{"formula": "MnBaGe", "sg": "P4/nmm, no. 129", "xc": "WC", "conventional cell volume [Å³]": 163.2, "number of formula units Z": 2}
{"formula": "GaAlNP", "sg": "Pmc21", "xc": "r²SCAN+D3(BJ)-ATM", "unit cell volume (Z = 2) [Å³]": 119.7}
{"formula": "Bi2Ag3", "sg": "C2/m, no. 12", "xc": "DFT (r2SCAN)", "volume of the unit cell (Z = 2) [Å³]": 234.1, "volume per atom [Å³]": 23.41}
{"formula": "AuAg4Ca", "sg": "R3m, no. 160", "xc": "hybrid DFT (HSE06)", "volume of the unit cell (hexagonal axes, 18 atoms) [Å³]": 366.7}
{"formula": "NiSr2O3", "sg": "Immm, no. 71", "xc": "r²SCAN+U", "cell volume V (12 atoms) [Å³]": 169.2}
{"formula": "carbon diselenide (CSe2)", "sg": "P4_2/mnm, no. 136", "xc": "optB86b-vdW", "volume of the unit cell [Å³]": 178.2, "number of formula units Z": 2}
{"formula": "Hg2SeTe", "sg": "R3m, no. 160", "xc": "DFT-PBEsol", "cell volume (hexagonal axes) [Å³]": 381.4, "number of formula units Z": 3}
{"formula": "TlPtTiLi", "sg": "F-43m, no. 216", "xc": "DFT (r2SCAN)", "unit cell volume (Z = 4) [Å³]": 260.6}